Computed values

| crystal | space group | method | result |
|---|---|---|---|
| palladium gold indium antimonide (PdAuIn4Sb4) | #21 | PBE | unit cell volume 526.9 Å³; number of atoms in the cell 20; volume per atom 26.35 Å³ |
| tin telluride (Sn3Te4) | #166 | rVV10 | unit cell volume (hexagonal axes) 707.8 Å³; number of atoms in the cell 21 |
| CuIO3 | #173 | PBEsol | unit cell volume 140.4 Å³; number of formula units Z 2 |
| GaB2P2Sb | #156 | r2SCAN | unit cell volume (Z = 1) 99.98 Å³ |
| TlH2F | #123 | PBEsol | unit cell volume (Z = 1) 65.33 Å³ |
| AlInAu2S2Se2 | #1 | TM | unit cell volume 187.1 Å³; number of formula units Z 1 |
| strontium protactinium oxide (SrPa2O6) | #62 | r2SCAN | unit cell volume 585.4 Å³; number of formula units Z 4 |
| Pb6GeO8 | #216 | r²SCAN+rVV10 | unit cell volume 1229 Å³; number of atoms in the cell 60 |
| Ta2Mo3 intermetallic | #123 | r2SCAN | unit cell volume (Z = 2) 164.4 Å³ |
| Ta3NbW4 intermetallic | #123 | LAK | unit cell volume 139.3 Å³; number of formula units Z 1 |
| Hf4NiCu intermetallic | #123 | r2SCAN | unit cell volume (Z = 1) 108.7 Å³ |
| Ti2MoSn intermetallic | #63 | HSE06 | unit cell volume 271.0 Å³; number of atoms in the cell 16 |